- TlBi2O4Br (space group P4/mmm): vdW-DF-cx theoretical smallest valence-to-conduction band separation at the same k-point 1.81 eV